DFT results

| compound | space group | theory | onset of opposite-spin states below the top of the valence band [eV] | opposite-spin conduction band edge above the CBM [eV] |
|---|---|---|---|---|
| monoclinic Mn3OF8 | No. 9 | r2SCAN+U | 1.03 | 1.83 |
| triclinic CuCdCl4·4H2O | No. 2 | r2SCAN+U+rVV10 | 0.03 | 2.23 |
| triclinic CsCo(SeO4)2 | No. 2 | r2SCAN+U | 0.02 | 2.85 |
| monoclinic C8H8CuN6O4 | No. 14 | r2SCAN+rVV10 | 0.66 | 0.10 |